RuOI2 (Immm) was studied in r2SCAN+rVV10, where its states at the Fermi level equals 0.11 per eV per atom.
Ca2GaSi (Amm2) was studied in DFT (r2SCAN), where its states at the Fermi level equals 0.28 per eV per atom.